DFT results

We ran r²SCAN on Ga4 Pt2 Zn1 [R-3m] and found that its energy above the convex hull is 62 meV/atom, its cohesive energy Ec is 3.94 eV atom⁻¹, its total density of states (TDOS) at EF is 0.42 per eV per atom, its γ_band is 7.00 mJ/(mol K²), its theoretical density is 9.81 g/cm3 and its formation energy with SOC is -0.470 eV atom⁻¹.

When Hf1 P2 Ti2 Zr1 [I4mm] is calculated with r²SCAN, the energy above the convex hull is 9 meV/atom, the cohesive energy Ec is 5.94 eV atom⁻¹, the total density of states (TDOS) at EF is 0.42 per eV per atom, the γ_band is 6.00 mJ/(mol K²), the theoretical density is 7.28 g/cm3 and the formation energy with SOC is -1.240 eV atom⁻¹.

We ran r²SCAN on Co3 Mn1 P4 [Pm] and found that its energy above the convex hull is 32 meV/atom, its cohesive energy Ec is 4.40 eV atom⁻¹, its total density of states (TDOS) at EF is 0.19 per eV per atom, its γ_band is 3.60 mJ/(mol K²) and its theoretical density is 6.51 g/cm3.

We ran r²SCAN on Al8 Ir2 Zn1 [C2/m] and found that its energy above the convex hull is 41 meV/atom, its cohesive energy Ec is 4.55 eV atom⁻¹, its total density of states (TDOS) at EF is 0.22 per eV per atom, its γ_band is 5.7 mJ/(mol K²), its theoretical density is 6.55 g/cm3 and its formation energy with SOC is -0.499 eV atom⁻¹.

When As1 Hg1 Na1 Pb1 [F-43m] is calculated with r²SCAN+rVV10, the energy above the convex hull is 93 meV/atom, the cohesive energy Ec is 2.19 eV atom⁻¹, the total density of states (TDOS) at EF is 0.018 per eV per atom, the γ_band is 0.16 mJ/(mol K²), the theoretical density is 8.44 g/cm3 and the formation energy with SOC is -0.150 eV atom⁻¹.

When CaPd2Bi [Fm-3m] is calculated with r²SCAN, the energy above the convex hull is 43 meV/atom, the cohesive energy Ec is 3.76 eV atom⁻¹, the total density of states (TDOS) at EF is 0.42 per eV per atom, the γ_band is 3.96 mJ/(mol K²), the theoretical density is 9.43 g/cm3 and the formation energy with SOC is -0.570 eV atom⁻¹.

We ran r²SCAN on Au3 Ni2 Ti3 [P-62m] and found that its energy above the convex hull is 24 meV/atom, its cohesive energy Ec is 4.66 eV atom⁻¹, its total density of states (TDOS) at EF is 0.65 per eV per atom, its γ_band is 12.24 mJ/(mol K²), its theoretical density is 11.64 g/cm3 and its formation energy with SOC is -0.485 eV atom⁻¹.

We ran r²SCAN on Ba3 Pt8 Sn1 [R3m] and found that its energy above the convex hull is 77 meV/atom, its cohesive energy Ec is 5.26 eV atom⁻¹, its total density of states (TDOS) at EF is 0.50 per eV per atom, its γ_band is 14.2 mJ/(mol K²), its theoretical density is 13.95 g/cm3 and its formation energy with SOC is -0.649 eV atom⁻¹.

We ran r²SCAN on Al2 Au1 Cu2 [C2/m] and found that its energy above the convex hull is 72 meV/atom, its cohesive energy Ec is 3.92 eV atom⁻¹, its total density of states (TDOS) at EF is 0.20 per eV per atom, its γ_band is 2.35 mJ/(mol K²), its theoretical density is 9.05 g/cm3 and its formation energy with SOC is -0.258 eV atom⁻¹.

When Au4 Ga2 Sc1 Ti1 [P4/mmm] is calculated with r²SCAN, the energy above the convex hull is 82 meV/atom, the cohesive energy Ec is 4.00 eV atom⁻¹, the total density of states (TDOS) at EF is 0.31 per eV per atom, the γ_band is 5.84 mJ/(mol K²), the theoretical density is 12.38 g/cm3 and the formation energy with SOC is -0.503 eV atom⁻¹.

When Po1 Se5 Sn6 [C2/m] is calculated with r²SCAN+rVV10, the energy above the convex hull is 55 meV/atom, the cohesive energy Ec is 3.43 eV atom⁻¹, the total density of states (TDOS) at EF is 0.002 per eV per atom, the γ_band is 0.06 mJ/(mol K²), the theoretical density is 6.52 g/cm3 and the formation energy with SOC is -0.345 eV atom⁻¹.

We ran r²SCAN+U on Cr4 Cu3 Mg1 O12 [Im-3] and found that its energy above the convex hull is 71 meV/atom, its total density of states (TDOS) at EF is 0.53 per eV per atom, its γ_band is 24.8 mJ/(mol K²) and its theoretical density is 5.47 g/cm3.